First-principles data

Q: What does r2SCAN give for Mo2VC2 (R-3m, rhombohedral)?
A: The 11 component of the elastic stiffness tensor in Voigt notation is 521 GPa, the 12 component of the elastic stiffness tensor in Voigt notation is 149 GPa, the 13 component of the elastic stiffness tensor in Voigt notation is 206 GPa, the 33 component of the elastic stiffness tensor in Voigt notation is 475 GPa, the 44 component of the elastic stiffness tensor in Voigt notation is 86.3 GPa and the 14 component of the elastic stiffness tensor in Voigt notation is -20.5 GPa.

Q: What does r2SCAN give for Sr2PtIrN2 (Pmmm)?
A: The theoretical E_gap is 0.0 eV.

Task: estimate the r2SCAN result for PtCo2Hf5 (I4/mcm, tetragonal).
Answer: density of electronic states at ε_F 1.11 per eV per atom

Task: estimate the r²SCAN+rVV10 result for Pb2Ba3Cl10 (R-3m, rhombohedral).
Answer: cell volume per atom 31 Å³ per atom

Q: What does HSE06 give for PdZnBr6 (C2/m, monoclinic)?
A: The theoretical E_gap is 1.2 eV.

Q: What does r2SCAN give for Al14Mg13 (Im-3m, cubic)?
A: The ε″ (interband, 3 eV) is 4.7 and the ε″ (interband, 5 eV) is 1.0.

Task: estimate the r²SCAN+rVV10 result for Mg2LaSb2 (P-3m1, trigonal).
Answer: absorption cross section per unit volume of a small sphere in water from 400 to 700 nm 8.6 μm²/μm³ and absorption cross section per unit volume of a small sphere in water from 700 to 1350 nm 9.4 μm²/μm³

Q: What does r²SCAN+rVV10 with dielectric-dependent hybrid r²SCAN band edges give for F-43m CuBr(110) on I-42d CuGaSe2(110) (remark: not checked against measurements)?
A: The ΔE_v (CuBr relative to CuGaSe2) is -0.60 eV and the ΔE_c (CuBr relative to CuGaSe2) is 0.76 eV.

Q: What does HSE06 + spin-orbit coupling give for electrons in SnNb3S6 (P6322)?
A: The Seebeck coefficient at 900 K and a carrier concentration of 1e+18 cm⁻³ is 33 μV K⁻¹, the Seebeck coefficient at 900 K and a carrier concentration of 1e+19 cm⁻³ is 33 μV K⁻¹, the Seebeck coefficient at 900 K and a carrier concentration of 1e+20 cm⁻³ is 34 μV K⁻¹ and the Seebeck coefficient at 900 K and a carrier concentration of 1e+21 cm⁻³ is 42 μV K⁻¹.

Task: estimate the r²SCAN+U result for MgMnTiP3O12 (Cc, monoclinic).
Answer: convex hull distance ΔE_hull 24 meV per atom and ρ_calc 3.17 g cm⁻³

Task: estimate the r²SCAN+U result for the (001) facet of Mo2V2O11 (C2/m, monoclinic).
Answer: VBM depth below vacuum 8.2 eV

Q: What does r²SCAN+U give for TiMn7Ca3Sr5O24 (Cm, monoclinic)?
A: The effective density of states at the valence band edge at 300 K is 9.6e+19 per cm³, the valence-band separation E_v1 − E_v2 within the VBM spin channel is 0.02 eV and the E_VBM − E_VBM(opposite spin) is 0.05 eV.